Simulation summary

PBEsol run on Li2CaBr4 (space group C2/m) finished: conventional cell volume = 388.8 Å³, number of atoms in the cell = 14
MACE-MPA-0 (machine-learned potential) run on Ni7La2 (space group R-3m) finished: conventional cell volume (hexagonal axes, Z = 6) = 814.2 Å³
r2SCAN run on Sb3Te2 (space group P-3m1) finished: conventional cell volume = 998.4 Å³, number of formula units Z = 6
r2SCAN run on SnGe3O7 (space group C2) finished: conventional cell volume (22 atoms) = 264.1 Å³